DFT results

* MoZr2N [Immm, #71]: PBEsol+DMFT linear specific heat coefficient γ 7.428 mJ/(mol K²)
* Mn8O [Fm-3m, #225]: PBEsol+DMFT linear specific heat coefficient γ 52.803 mJ/(mol K²)